Simulation summary

[PBEsol+U] Na6S2Se (I4/mmm): conventional cell volume = 429.7 Å³, number of atoms in the cell = 18, volume per atom = 23.87 Å³
[GFN1-xTB (tight binding)] cubic RuCu7 (Fm-3m, cubic): conventional cell volume = 443.9 Å³, number of formula units Z = 4, volume per atom = 13.87 Å³
[r2SCAN+rVV10] triclinic NaI·2H2O (P-1, triclinic): conventional cell volume (Z = 2) = 236.6 Å³
[rSCAN] ScB12 (Fm-3m): conventional cell volume = 403.1 Å³, number of atoms in the cell = 52, volume per atom = 7.752 Å³